At the PET-OMAD-S (machine-learned potential) level, delafossite silver gallate (AgGaO2) in R-3m shows a softest optical mode frequency at q = 0 (negative if unstable) of 80.09 1/cm, an orientation-averaged linear thermal expansion coefficient α_L(300 K) of 9.150 ppm/°C, a CTE perpendicular to c at 300 K of 11.67 ppm/°C, a linear thermal expansivity along c at 300 K of 4.113 ppm/°C, a Grüneisen constant γ at 300 K of 1.410 and a constant-pressure heat capacity (Cp) at 300 K of 81.16 J/(mol K).